Task: estimate the r²SCAN result for ZrSc3N4 (Cmmm) (remark: metallic, and in good metals electrons carry most of the heat).
Answer: Wiedemann–Franz electronic thermal conductivity at 300 K 66 W/m-K, Pugh's ductility index (B/G) 1.29, longitudinal sound velocity 9.51 km/s, transverse wave speed c_T 5.87 km/s, Debye-averaged speed of sound 6.47 km/s, characteristic Debye temperature Θ 853 K and minimal lattice thermal conductivity (k_min) 2.3 W/m-K

Task: estimate the r2SCAN + spin-orbit coupling result for electron carriers in Ga3CuP2Se2 (P-4m2) (remark: The undoped crystal's own electrons and holes change the coefficient by 10 μV/K or more up to 10¹⁸ per cm³ at 900 K, and the second set's often at heavier doping and lower temperature too. Those values hang on the gap, and on giving electrons and holes the same relaxation time. r2SCAN usually makes a gap too narrow. HSE06 gives these bands a gap of 1.53 eV).
Answer: largest ratio of power factor to scattering time at 300 K 14 ×10¹⁰ W/(m K² s), largest ratio of power factor to scattering time at 600 K 42 ×10¹⁰ W/(m K² s) and largest ratio of power factor to scattering time at 900 K 78 ×10¹⁰ W/(m K² s)

Q: What does r²SCAN give for ordered ScHf0.5Zr0.5 (R3m)?
A: The average Bader charge of Sc is 1.02 e, the average Bader charge of Hf is -1.11 e and the average Bader charge of Zr is -0.93 e.

Task: estimate the r2SCAN + spin-orbit coupling result for electrons in Lu2Si2O7 (P21/c).
Answer: S at carrier concentration 1e+18 cm⁻³ and T = 600 K -487 uV/K, S at carrier concentration 1e+19 cm⁻³ and T = 600 K -292 uV/K and S at carrier concentration 1e+20 cm⁻³ and T = 600 K -120 uV/K